Computed values

[PBE] C15 LuFe2 in Fd-3m, no. 227: total spin moment = 3.04 μB/formula unit